DFT results

compound; space group; system; method; remark; result
Ti3VMo4Pd4; I4mm, no. 107; -; GGA-PBEsol; -; average DOS within approximately ±0.4 eV of the Fermi level 0.670 states/eV per atom
Sc6Ru5Sn; Immm, no. 71; -; r²SCAN; -; "elastic stiffness constant C11 218 GPa; elastic stiffness constant C12 92.7 GPa; elastic stiffness constant C13 104 GPa; elastic stiffness constant C22 221 GPa; elastic stiffness constant C23 97.4 GPa; elastic stiffness constant C33 222 GPa"
Sc3CoZn2; P4/mmm, no. 123; -; r²SCAN; -; total magnetic moment per atom 0.1 Bohr magnetons per atom
amorphous B42Si29H16N13 at 2.162 g/cm³; -; -; r2SCAN+rVV10; a learned potential made the glass; P -0.7 GPa
CuInSn; P42/mmc; -; GGA-PBEsol; -; "average DOS within approximately ±0.2 eV of the Fermi level 0.346 states/eV per atom; isotropically averaged Drude plasma energy 7.641 eV; Drude plasma frequency for light polarized in the basal plane 7.758 eV; Drude ħω_p (c-axis component) 7.403 eV; directionally averaged resistivity–mean free path product 9.983 10⁻¹⁶ Ω m²; ρ_0λ within the basal plane 9.693 10⁻¹⁶ Ω m²"
Pb2AsI; R3m, no. 160; neutral interstitial hydrogen (H_i), 28-atom host supercell, chemical potentials taken from the elemental phases; HSE; doubtful: it includes the strain energy of another functional's geometry; formation energy 0.8 eV
SrMnOSe; P21/m, no. 11; -; r²SCAN; -; "modulus of the manganese nuclear quadrupole coupling e²Qq/h 63.2 MHz; Mn NQR frequency ν_NQR (highest line) 18.9 MHz; electric field gradient (EFG) V_zz at oxygen nuclei 2.26 ×10²¹ V/m²; O quadrupolar asymmetry parameter η_Q 0.07; modulus of the oxygen nuclear quadrupole coupling e²Qq/h 1.40 MHz; O NQR frequency ν_NQR (highest line) 0.420 MHz"
CrCo3As4; Pm; -; r²SCAN; -; "elastic stiffness constant C44 52.1 GPa; elastic stiffness constant C55 103 GPa; elastic stiffness constant C66 103 GPa; elastic stiffness constant C15 2.8 GPa; elastic stiffness constant C25 2.3 GPa; elastic stiffness constant C35 2.6 GPa"